DFT results

elpasolite Cs₂F₆KLu, temperature: 300 by self-consistent phonons (a learned potential corrected by r²SCAN, on DFT's structure as the potential relaxed it when warm) => S_vib (300 K, SCPH, r2SCAN-corrected MLIP) 373 J/(mol K), temperature above which the structure is dynamically stable by SCPH with a machine-learning potential corrected to r2SCAN 50 K
NaCuTe (space group P4/nmm), temperature: 300 by self-consistent phonons (a learned potential corrected by r²SCAN, on DFT's structure as the potential relaxed it when warm) => S_vib (300 K, SCPH, r2SCAN-corrected MLIP) 129.6 J/(mol K), temperature above which the structure is dynamically stable by SCPH with a machine-learning potential corrected to r2SCAN 110 K, lattice anharmonicity σ at room temperature (SCPH with an r²SCAN-corrected force field, zero-point effects omitted) 0.47
KScTe₂ (space group R3̄m, No. 166), temperature: 300 by self-consistent phonons (a learned potential corrected by r²SCAN+rVV10, on DFT's structure as the potential relaxed it when warm) => S_vib (300 K, SCPH, r2SCAN-corrected MLIP) 162.8 J/(mol K), temperature above which the structure is dynamically stable by SCPH with a machine-learning potential corrected to r2SCAN 0.0 K
InKTe₂ (space group I4/mcm, No. 140), temperature: 300 by self-consistent phonons (a learned potential corrected by r²SCAN+rVV10, on DFT's structure as the potential relaxed it when warm) => S_vib (300 K, SCPH, r2SCAN-corrected MLIP) 185.2 J/(mol K), temperature above which the structure is dynamically stable by SCPH with a machine-learning potential corrected to r2SCAN 0.0 K